First-principles data

When Na4MoO5 in P21/c is calculated with r2SCAN, the magnetic moment per formula unit is 0.00 μB.
When NaCoZr₂F₁₁ in C2/m is calculated with r2SCAN+U (remark: the magnetic order is undecided), the magnetic moment per formula unit is 0.00 μB.
We ran HSE06 on Fe₂InN in P6₃/mmc (remark: another spin order may be lower) and found that its magnetic moment per formula unit is 6.50 μB.
We ran HSE06+D3(BJ) on TaV2SnS8 in P2/m (remark: another spin order may be lower) and found that its magnetic moment per formula unit is 3.00 μB.
We ran PBE0 on Li₁₄MnN₅ in Cmmm and found that its magnetic moment per formula unit is 0.00 μB.
We ran r2SCAN+SOC on RuPt₄Ni₃ in I4/mmm (remark: another spin order may be lower) and found that its magnetic moment per formula unit is 4.81 μB.
When Y₂NbReN₆ in Pc is calculated with r2SCAN, the magnetic moment per formula unit is 0.00 μB.
We ran r2SCAN on UNiC₂ in P4/nmm and found that its magnetic moment per formula unit is 1.82 μB.